{"formula": "ZnPt(CN)4(100) surface", "sg": "P42/mcm, tetragonal", "case": "terminated by a half layer of Zn, with 2 N beneath, from the bulk band edges", "xc": "HSE06 hybrid DFT", "E_vac − E_VBM [eV]": 8.55}
{"formula": "Sr5(PO4)3F", "sg": "P63/m", "case": "(0001) surface, ending in half a plane of Sr over 3 O, from the bulk band edges", "xc": "r2SCAN meta-GGA", "E_vac − E_VBM [eV]": 5.71}
{"formula": "zinc-blende MnSe(100) surface", "case": "terminated by a half layer of Mn, with Se beneath, from the bulk band edges", "xc": "r2SCAN meta-GGA", "E_vac − E_VBM [eV]": 7.26}
{"formula": "Ge4SSe3", "sg": "P21/m", "case": "sheet, 3 layers", "xc": "HSE06 hybrid DFT", "E_vac − E_VBM [eV]": 5.10}
{"formula": "NaSmTe2", "sg": "R-3m", "case": "(11-20) surface, 4.5 Å film", "xc": "r2SCAN meta-GGA", "E_vac − E_VBM [eV]": 5.39}
{"formula": "MgB2S4(101) surface", "sg": "I4/m, tetragonal", "case": "film 12.3 angstroms in thickness", "xc": "PBEsol+D3(BJ)", "E_vac − E_VBM [eV]": 6.09}
{"formula": "InSiTe3", "case": "2D sheet", "xc": "TASK", "E_vac − E_VBM [eV]": 5.50}
{"formula": "Ba3SrBiO6(10-11) surface", "sg": "R-3, rhombohedral", "case": "terminated by a half layer of Bi, with O and BaO beneath, from the bulk band edges", "xc": "r2SCAN meta-GGA", "E_vac − E_VBM [eV]": 2.93}